We ran r2SCAN shifted to the HSE06 gap on tetragonal GeIn2MgN4 (I-42m, #121) and found that its long-wavelength refractive index is 2.35, its electronic contribution to the dielectric constant is 5.52, its n at 589 nm is 2.61, its long-wavelength Δn is 0.032, its birefringence Δn at 589 nm is 0.008 and its direct-transition absorption onset at α = 1 × 10⁴ cm⁻¹ is 1.97 eV.

When monoclinic GaH2Na3O9P2 (C2/m, #12) is calculated with r2SCAN shifted to the HSE06 gap, the long-wavelength refractive index is 1.55, the electronic contribution to the dielectric constant is 2.39, the n at 589 nm is 1.56, the long-wavelength Δn is 0.024, the birefringence Δn at 589 nm is 0.025 and the V-number is 77.

We ran r2SCAN shifted to the HSE06 gap on LaP5O14 (P1) and found that its long-wavelength refractive index is 1.57, its electronic contribution to the dielectric constant is 2.47, its n at 589 nm is 1.58, its long-wavelength Δn is 0.018, its birefringence Δn at 589 nm is 0.019 and its V-number is 81.

We ran r2SCAN+U+rVV10 shifted to the HSE06 gap on orthorhombic ferric oxychloride (FeOCl) (Pmmn, #59) and found that its long-wavelength refractive index is 2.11, its electronic contribution to the dielectric constant is 4.46, its n at 589 nm is 2.23, its long-wavelength Δn is 0.112, its birefringence Δn at 589 nm is 0.143 and its V-number is 11.

We ran r2SCAN shifted to the HSE06 gap on KCuTeS3 (Cmcm) and found that its long-wavelength refractive index is 3.96, its electronic contribution to the dielectric constant is 15.6, its n at 589 nm is 3.24, its long-wavelength Δn is 2.431, its birefringence Δn at 589 nm is 1.733 and its direct-transition absorption onset at α = 1 × 10⁴ cm⁻¹ is 0.72 eV.

When Gd5O4(TeO3)2I3 (C2/m) is calculated with r2SCAN shifted to the HSE06 gap, the long-wavelength refractive index is 2.16, the electronic contribution to the dielectric constant is 4.66, the n at 589 nm is 2.24, the long-wavelength Δn is 0.078, the birefringence Δn at 589 nm is 0.095 and the V-number is 19.

We ran r2SCAN shifted to the HSE06 gap on orthorhombic HfS5Sm2 (Pnma, #62) and found that its long-wavelength refractive index is 2.77, its electronic contribution to the dielectric constant is 7.68, its n at 589 nm is 3.00, its long-wavelength Δn is 0.063, its birefringence Δn at 589 nm is 0.091 and its direct-transition absorption onset at α = 1 × 10⁴ cm⁻¹ is 2.47 eV.

We ran r2SCAN+U+rVV10 shifted to the HSE06 gap on monoclinic Cl6Tl3V (P21/c, #14) and found that its long-wavelength refractive index is 2.00, its electronic contribution to the dielectric constant is 4.01, its n at 589 nm is 2.07, its long-wavelength Δn is 0.009, its birefringence Δn at 589 nm is 0.010 and its direct-transition absorption onset at α = 1 × 10⁴ cm⁻¹ is 2.71 eV.

When monoclinic IrK2Li2O4 (C2/m, #12) is calculated with r2SCAN shifted to the HSE06 gap, the long-wavelength refractive index is 2.34, the electronic contribution to the dielectric constant is 5.48, the long-wavelength Δn is 1.000, the birefringence Δn at 589 nm is 1.434, the direct-transition absorption onset at α = 1 × 10⁴ cm⁻¹ is 1.56 eV and the calculated absorption onset relative to the band gap is 0.03 eV.

We ran r2SCAN shifted to the HSE06 gap on monoclinic Bi2IrO6Sr (P21/c, #14) and found that its long-wavelength refractive index is 2.58, its electronic contribution to the dielectric constant is 6.66, its n at 589 nm is 2.47, its long-wavelength Δn is 0.205, its birefringence Δn at 589 nm is 0.663 and its direct-transition absorption onset at α = 1 × 10⁴ cm⁻¹ is 1.40 eV.

We ran r2SCAN+U shifted to the HSE06 gap on monoclinic Li4MnO16P4V3 (Pm, #6) and found that its long-wavelength refractive index is 1.70, its electronic contribution to the dielectric constant is 2.90, its n at 589 nm is 1.72, its long-wavelength Δn is 0.025, its birefringence Δn at 589 nm is 0.026 and its V-number is 59.

When monoclinic Au2K2P2Se6 (C2/m, #12) is calculated with r2SCAN+rVV10 shifted to the HSE06 gap, the long-wavelength refractive index is 2.54, the electronic contribution to the dielectric constant is 6.43, the n at 589 nm is 2.84, the long-wavelength Δn is 0.054, the birefringence Δn at 589 nm is 0.231 and the direct-transition absorption onset at α = 1 × 10⁴ cm⁻¹ is 2.08 eV.